First-principles data

r²SCAN+rVV10 gives Rb2CdSnSe4 (I-42m) a principal EFG component Vzz at the Rb site of 5.05 ×10²¹ V/m², a Rb quadrupolar asymmetry parameter ηQ of 0.34, a magnitude of the Rb quadrupole coupling constant of 16.3 MHz, a highest Rb NQR frequency of 8.30 MHz, a principal EFG component Vzz at the Cd site of -5.25 ×10²¹ V/m² and a Cd quadrupolar asymmetry parameter ηQ of 0.00.